First-principles data

TaNb5N6 (No. 189) by rev-vdW-DF2 => computed band gap 0.00 eV
hafnium tritelluride (001) [P2_1/m] grown on gallium telluride (20-1) [C2/m] by r2SCAN+rVV10 => shortest distance across 3.75 Å, interface dipole -0.0194 eV
La3Co4Ga2 (C2/m) by DFT-r2SCAN => largest spin moment within a sphere 1.56 μB
Fe2Sb3As (No. 6), Mössbauer hyperfine parameters of 121Sb by DFT-r2SCAN => mean isomer shift against InSb -0.52 mm/s
CuF3 (C2/m), -0.8% biaxial strain in the (001) plane by rVV10 => lowest optical phonon at the zone centre (negative if imaginary) 149.1 cm⁻¹
LaMg2Sb2 (No. 164) by r2SCAN+rVV10 => energy of formation -0.85 eV/atom
DyMnSn2 (No. 55) by DFT-r2SCAN => net moment without 4f moments 3.74 μB per formula unit, magnetisation without 4f moments 0.47 T, spin polarisation at Fermi level percent without 4f moments -8
RbCrP2Se3S4 (C2) by DFT-HSE06 => computed band gap 2.79 eV